- CaRh₂Sn₂ (space group P4/nmm): r²SCAN mean Bader atomic volume of calcium 14.6 Å3, mean Bader atomic volume of rhodium 23.8 Å3, mean Bader atomic volume of tin 22.2 Å3
- BaIn₄I₆ (space group Cm): r2SCAN+rVV10 mean Bader atomic volume of barium 28.6 Å3, mean Bader atomic volume of indium 31.3 Å3, mean Bader atomic volume of iodine 48.9 Å3
- HfNi₄Ga (space group F4̄3m): r²SCAN mean Bader atomic volume of hafnium 12.8 Å3, mean Bader atomic volume of nickel 12.2 Å3, mean Bader atomic volume of gallium 13.9 Å3
- La₂ZnSe₄ (space group Fd3̄m): r2SCAN+rVV10 mean Bader atomic volume of lanthanum 21.9 Å3, mean Bader atomic volume of zinc 16.1 Å3, mean Bader atomic volume of selenium 37.5 Å3
- Sr₂PtIn₆ (space group P3̄m1): r²SCAN mean Bader atomic volume of strontium 20.4 Å3, mean Bader atomic volume of platinum 28.2 Å3, mean Bader atomic volume of indium 27.8 Å3
- VPd₂Au₆ (space group C2/m): r²SCAN mean Bader atomic volume of vanadium 10.5 Å3, mean Bader atomic volume of palladium 15.9 Å3, mean Bader atomic volume of gold 17.9 Å3
- ScRh₆Sb₄ (space group P6̄m2): r²SCAN mean Bader atomic volume of scandium 12.6 Å3, mean Bader atomic volume of rhodium 18.0 Å3, mean Bader atomic volume of antimony 18.7 Å3
- Rb₂PuI₄Br₂ (space group C2/m): r2SCAN+U mean Bader atomic volume of rubidium 32.5 Å3, mean Bader atomic volume of plutonium 20.2 Å3, mean Bader atomic volume of iodine 54.0 Å3, mean Bader atomic volume of bromine 42.7 Å3